DFT-r2SCAN gives amorphous Ti-Zr-Cu-Ni (27 at.% Zr, 22 at.% Cu and 6 at.% Ni, balance Ti) (remark: a learned potential made the glass) a density ρ of 6.147 g/cc, an average coordination number of 12.25, a mean bond length ⟨d⟩ of 2.897 Å and a ΔE$_{f}$ of 0.008 eV/atom.

DFT-r2SCAN predicts that RbTe$_{2}$O$_{6}$ in P6$_{3}$mc has a density ρ of 5.45 g/cc, an energy above the convex hull of competing phases of 18 meV per atom and a cohesive energy of the solid of 3.74 eV/atom.

DFT-r2SCAN predicts that YB$_{2}$C$_{4}$ in Cmmm has a density ρ of 3.70 g/cc, an energy above the convex hull of competing phases of 65 meV per atom, a cohesive energy of the solid of 7.02 eV/atom and a total density of states (TDOS) at E$_{F}$ of 0.14 per eV per atom.

DFT-r2SCAN gives TaCr$_{2}$C$_{2}$P in P6$_{3}$/mmc a density ρ of 8.40 g/cc, a cohesive energy of the solid of 5.99 eV/atom and a total density of states (TDOS) at E$_{F}$ of 0.43 per eV per atom.

DFT-r2SCAN gives tangeite (CaCuVO$_{4}$(OH)) a density ρ of 3.92 g/cc, an energy above the convex hull of competing phases of -16 meV per atom and a cohesive energy of the solid of 5.23 eV/atom. In the lab, it shows a density of 3.75 g/cm³ (tangeite, measured specific gravity).

r2SCAN+rVV10 predicts that amorphous (Ti$_{0.69}$Ge$_{0.21}$Hf$_{0.1}$)O$_{2}$ (remark: a learned potential made the glass) has a density ρ of 4.564 g/cc, an elastic modulus of 110.967 GPa, an average coordination number of the cations of 5.410, a mean bond length ⟨d⟩ of 1.930 Å and a ΔE$_{f}$ of -2.993 eV/atom.

DFT-r2SCAN predicts that Cs$_{2}$CaICl$_{3}$ in Immm has a density ρ of 3.095 g/cc, a mean nearest-neighbor separation of 2.960 Å, a lattice parameter along the a axis of 5.424 Å, a cell parameter along the b axis of 6.073 Å, a lattice parameter c of 17.56 Å and an average I nearest-neighbor distance of 3.037 Å.

r2SCAN+rVV10 predicts that Rb$_{2}$Sn$_{2}$S$_{3}$ in P2$_{1}$/c has a density ρ of 3.86 g/cc, an energy above the convex hull of competing phases of 36 meV per atom and a cohesive energy of the solid of 3.48 eV/atom.

r2SCAN+D3(BJ) gives CS$_{2}$ in P6$_{3}$/mmc (at 1.5 gigapascals) a density ρ of 3.177 g/cc, a mean nearest-neighbor separation of 2.128 Å and a min. NN distance for C of 2.128 Å. When CS2 (phase not stated) at ambient pressure is measured, the density is 1.5539 g/cm³ (157.5 K).

DFT-r2SCAN gives Zr$_{2}$CN in R-3m a density ρ of 6.87 g/cc, an energy above the convex hull of competing phases of 32 meV per atom, a cohesive energy of the solid of 7.44 eV/atom and a total density of states (TDOS) at E$_{F}$ of 0.25 per eV per atom.

vdW-DF-cx predicts that PaPo$_{2}$Te$_{3}$ in Cmcm has a density ρ of 8.94 g/cc, an energy above the convex hull of competing phases of 77 meV per atom and a total density of states (TDOS) at E$_{F}$ of 0.59 per eV per atom.

DFT-r2SCAN predicts that Ti$_{2}$BN in Cmcm has a density ρ of 4.96 g/cc, an energy above the convex hull of competing phases of 19 meV per atom, a cohesive energy of the solid of 6.53 eV/atom and a total density of states (TDOS) at E$_{F}$ of 0.34 per eV per atom.

r2SCAN+rVV10 predicts that amorphous silicon lanthanum titanium zirconium oxide (Si$_{0.65}$La$_{0.18}$Ti$_{0.11}$Zr$_{0.06}$O$_{1.91}$) (remark: a learned potential made the glass) has a density ρ of 3.39 g/cc.

DFT-r2SCAN predicts that Ag$_{2}$AlBS$_{4}$ in I-4 has a density ρ of 4.25 g/cc, an energy above the convex hull of competing phases of 28 meV per atom and a cohesive energy of the solid of 4.03 eV/atom.

DFT-r2SCAN gives a configurationally random alloy of Zr$_{0.75}$Cr$_{0.25}$O$_{2}$ in P2$_{1}$/c a density ρ of 5.65 g/cc.

DFT-HSE06 gives SrLa$_{2}$Co$_{2}$ThO$_{8}$ in P4/nbm a density ρ of 7.02 g/cc and an energy above the convex hull of competing phases of 39 meV per atom.